Formula	Symmetry	Functional	Remark	Result
BaFeO<sub>5</sub>YZn	P4mm	HSE06	-	unit cell volume 115.9 Å³; number of formula units Z 1
LaMg<sub>2</sub>Zn<sub>2</sub>	I4/mmm	vdW-DF2	-	volume of the conventional unit cell 237.8 Å³; number of formula units Z 2
HSY	P6<sub>3</sub>/mmc	PBE	-	cell volume 91.14 Å³; number of atoms in the cell 6; volume per atom 15.19 Å³
Co<sub>2</sub>Fe<sub>2</sub>MnV	P3m1	PBE	-	unit cell volume 69.60 Å³; number of atoms in the cell 6
Be<sub>3</sub>Ge<sub>2</sub>N<sub>10</sub>Si<sub>3</sub>Zn<sub>2</sub>	Pmc2<sub>1</sub>	HSE06	-	cell volume (40 atoms) 376.8 Å³
TaW<sub>2</sub>	P-3m1	r2SCAN	-	conventional cell volume 49.38 Å³; number of formula units Z 1; volume per atom 16.46 Å³
TaPt5	Cmmm	EAM (force field)	-	unit cell volume 186.5 Å³; number of atoms in the cell 12
Al<sub>4</sub>As<sub>3</sub>Ga<sub>2</sub>Sb<sub>3</sub>	Cm	PBEsol	-	unit cell volume 619.5 Å³; number of atoms in the cell 24
Ir2ZnAl	P4/mmm	HSE06	-	volume of the unit cell 53.67 Å³; number of atoms in the cell 4
CdGa2Sb2Te	Imm2	r2SCAN	-	cell volume (Z = 2) 370.1 Å³
CoNiC2O6	R-3	PBE	-	cell volume (hexagonal axes, Z = 3) 281.4 Å³
Hf<sub>3</sub>N<sub>5</sub>Ti<sub>2</sub>	R-3m	PET-OMAD-S (machine-learned potential)	-	volume of the unit cell (hexagonal axes) 316.7 Å³; number of formula units Z 3
AlIrMn<sub>2</sub>	F-43m	PBEsol	doubtful	conventional cell volume 199.8 Å³; number of atoms in the cell 16
Au<sub>2</sub>KRbSSe	Amm2	MACE-MPA-0 (machine-learned potential)	-	conventional cell volume 390.3 Å³; number of formula units Z 2
AlS<sub>3</sub>Sr<sub>2</sub>	C2	r2SCAN	-	unit cell volume (24 atoms) 653.0 Å³; volume per atom 27.21 Å³
BeCs<sub>2</sub>S<sub>4</sub>Si	F222	PBE	-	unit cell volume 1926 Å³; number of formula units Z 8; volume per atom 30.10 Å³
MgAl8	I4/mmm	PET-OMat-S (machine-learned potential)	-	cell volume V 307.1 Å³; number of formula units Z 2; volume per atom 17.06 Å³
Al<sub>2</sub>GaIn<sub>2</sub>N<sub>5</sub>	R3m	PET-OMAD-S+D3(BJ) (machine-learned potential)	-	volume of the conventional unit cell (hexagonal axes) 371.1 Å³; number of atoms in the cell 30
CrNiPt<sub>2</sub>	I4/mmm	r2SCAN	-	conventional cell volume (8 atoms) 109.5 Å³
Hf<sub>3</sub>P<sub>4</sub>	C2/m	PBEsol	-	unit cell volume (14 atoms) 273.7 Å³
Zr4PbC2	Cmcm	r2SCAN	-	unit cell volume (Z = 4) 493.4 Å³
In<sub>31</sub>NiSe<sub>16</sub>Sn<sub>16</sub>	P2	r2SCAN+rVV10	-	conventional cell volume (Z = 1) 2049 Å³
GeSi3	C2221	r2SCAN	-	unit cell volume 664.0 Å³; number of formula units Z 8; volume per atom 20.75 Å³
Mn<sub>2</sub>O<sub>13</sub>P<sub>4</sub>	C2/c	r2SCAN+U+rVV10	-	volume of the unit cell 973.6 Å³; number of formula units Z 4